Simulation summary

Within r²SCAN, NiZnSi in No. 62 is found to have a nickel electric field gradient (V_zz) of 1.22 ×10²¹ V/m², an electric field gradient asymmetry η at the nickel nucleus of 0.33, an absolute value of the nuclear quadrupole coupling constant of nickel of 4.77 MHz, a highest zero-field quadrupole resonance frequency of the Ni nuclei of 2.43 MHz, a zinc electric field gradient (V_zz) of 2.90 ×10²¹ V/m² and an electric field gradient asymmetry η at the zinc nucleus of 0.39.
RbFeSe₂ in No. 15 was studied in r²SCAN+rVV10, where its rubidium electric field gradient (V_zz) equals 1.72 ×10²¹ V/m², its electric field gradient asymmetry η at the rubidium nucleus equals 0.39, its absolute value of the nuclear quadrupole coupling constant of rubidium equals 5.56 MHz, its highest zero-field quadrupole resonance frequency of the Rb nuclei equals 2.85 MHz, its iron electric field gradient (V_zz) equals -1.45 ×10²¹ V/m² and its electric field gradient asymmetry η at the iron nucleus equals 0.41.
Sc₃Pd₃Zn₂ in No. 193 was studied in r²SCAN, where its scandium electric field gradient (V_zz) equals 1.53 ×10²¹ V/m², its electric field gradient asymmetry η at the scandium nucleus equals 0.48, its absolute value of the nuclear quadrupole coupling constant of scandium equals 8.13 MHz, its highest zero-field quadrupole resonance frequency of the Sc nuclei equals 1.70 MHz, its palladium electric field gradient (V_zz) equals 6.93 ×10²¹ V/m² and its electric field gradient asymmetry η at the palladium nucleus equals 0.03.
Within r²SCAN, Ca₃FeN₃ in No. 63 is found to have an iron electric field gradient (V_zz) of -10.5 ×10²¹ V/m² and an electric field gradient asymmetry η at the iron nucleus of 0.28.
Within r²SCAN, PaO₂F in No. 156 is found to have a protactinium electric field gradient (V_zz) of -17.9 ×10²¹ V/m², an electric field gradient asymmetry η at the protactinium nucleus of 0.00, a fluorine electric field gradient (V_zz) of -2.32 ×10²¹ V/m² and an electric field gradient asymmetry η at the fluorine nucleus of 0.00.
Within r²SCAN, HfZn₃ in No. 194 is found to have a hafnium electric field gradient (V_zz) of 10.7 ×10²¹ V/m², an electric field gradient asymmetry η at the hafnium nucleus of 0.00, an absolute value of the nuclear quadrupole coupling constant of hafnium of 869 MHz, a highest zero-field quadrupole resonance frequency of the Hf nuclei of 186 MHz, a zinc electric field gradient (V_zz) of 4.61 ×10²¹ V/m² and an electric field gradient asymmetry η at the zinc nucleus of 0.59.
KAgThCl₆ in No. 163 was studied in r²SCAN+rVV10, where its thorium electric field gradient (V_zz) equals -3.67 ×10²¹ V/m², its electric field gradient asymmetry η at the thorium nucleus equals 0.00, its absolute value of the nuclear quadrupole coupling constant of thorium equals 276 MHz, its highest zero-field quadrupole resonance frequency of the Th nuclei equals 82.8 MHz, its chlorine electric field gradient (V_zz) equals -3.48 ×10²¹ V/m² and its electric field gradient asymmetry η at the chlorine nucleus equals 0.11.
TiFeZn4 in F-43m was studied in r²SCAN, where its titanium electric field gradient (V_zz) equals 0.00 ×10²¹ V/m², its iron electric field gradient (V_zz) equals 0.00 ×10²¹ V/m², its zinc electric field gradient (V_zz) equals -0.79 ×10²¹ V/m², its electric field gradient asymmetry η at the zinc nucleus equals 0.00, its absolute value of the nuclear quadrupole coupling constant of zinc equals 2.33 MHz and its highest zero-field quadrupole resonance frequency of the Zn nuclei equals 0.699 MHz.
Within r²SCAN, Li2MgSiSe4 in Pmn21 is found to have a lithium electric field gradient (V_zz) of -0.043 ×10²¹ V/m², an electric field gradient asymmetry η at the lithium nucleus of 0.90, an absolute value of the nuclear quadrupole coupling constant of lithium of 0.041 MHz, a highest zero-field quadrupole resonance frequency of the Li nuclei of 0.023 MHz, a magnesium electric field gradient (V_zz) of 0.39 ×10²¹ V/m² and an electric field gradient asymmetry η at the magnesium nucleus of 0.29.
Within r²SCAN, AgZn3 in Cmcm is found to have a silver electric field gradient (V_zz) of -1.27 ×10²¹ V/m² and an electric field gradient asymmetry η at the silver nucleus of 0.03.
Within r²SCAN, Rh2CrSn in P4/mmm is found to have a rhodium electric field gradient (V_zz) of -4.71 ×10²¹ V/m², an electric field gradient asymmetry η at the rhodium nucleus of 0.40, a chromium electric field gradient (V_zz) of -1.73 ×10²¹ V/m², an electric field gradient asymmetry η at the chromium nucleus of 0.00, an absolute value of the nuclear quadrupole coupling constant of chromium of 6.29 MHz and a highest zero-field quadrupole resonance frequency of the Cr nuclei of 3.15 MHz.
La₃BiN in No. 194 was studied in r²SCAN+rVV10, where its lanthanum electric field gradient (V_zz) equals 11.3 ×10²¹ V/m², its electric field gradient asymmetry η at the lanthanum nucleus equals 0.43, its absolute value of the nuclear quadrupole coupling constant of lanthanum equals 56.3 MHz, its highest zero-field quadrupole resonance frequency of the La nuclei equals 11.8 MHz, its bismuth electric field gradient (V_zz) equals -1.59 ×10²¹ V/m² and its electric field gradient asymmetry η at the bismuth nucleus equals 0.00.